Computed values

With DFT-HSE06, we obtain for the nickel iron selenide Ni2FeSe3 [P21/m] a theoretical electronic band gap of 0.00 eV.
Calculations on intermetallic La5Ag4Ga [P4/mmm] with DFT-r2SCAN yield a plasma energy ħω_p of 3.71 eV, an RMS Fermi velocity of 4.31 ×10⁵ m/s, a ρ0λ product of 17.0 ×10⁻¹⁶ Ω m², a smallest intraband plasma frequency of 3.14 eV, a Drude plasma energy (maximum over directions) of 3.97 eV and a ρλ product along the best axis of 15.4 ×10⁻¹⁶ Ω m².